DFT results

Crystal, Functional, Remark, Result
loellingite FeAs₂(010) covered by cubic SiGe(110), r2SCAN+rVV10, -, work of separation (WoS) 1.57 J/m²; shortest film–substrate distance 2.37 angstrom; interface dipole Δ -0.24 eV
P6422 TaSi2(0001) on P6/mmm TiB2(10-11), r2SCAN+rVV10, -, work of separation (WoS) 3.97 J/m²; shortest film–substrate distance 2.12 angstrom; contact potential difference -0.37 eV
wurtzite-derived Mg₂PN₃(100) covered by cubic TiW(100) [bcc (100)], r2SCAN+rVV10, this method failed a lab check: work of separation, work of separation (WoS) 2.24 J/m²
"C49 ZrSi₂(021) covered by tetragonal V₃B₂(100), fit 4", r2SCAN+rVV10, -, work of separation (WoS) 4.07 J/m²; shortest film–substrate distance 1.94 angstrom; contact potential difference -1.22 eV